| formula | space group | system | theory | total magnetic moment per atom [μB/atom] |
|---|---|---|---|---|
| B3 Fe1 Mn1 | Cmcm | (001) surface, 5.9-Å-thick slab | DFT-HSE06 | 1.00 |
| Hf1 V1 Zn2 | R3m | - | DFT-r2SCAN | 0.00 |
| Ni1 Pt1 Sr1 | P6_3/mmc | - | DFT-r2SCAN | 0.00 |
| NiCu3 | Pm-3m | - | DFT-r2SCAN | 0.00 |
| Ge2 Hf1 O6 | C2/c | - | DFT-r2SCAN | 0.00 |
| Fe19 P12 Sc4 Ta1 | Pm | - | DFT-r2SCAN | 0.10 |
| Cr2 Mn1 O8 Pb1 | C2/m | - | r²SCAN+U | 0.00 |
| NpPO4 | P21/c | - | r²SCAN+U | 0.33 |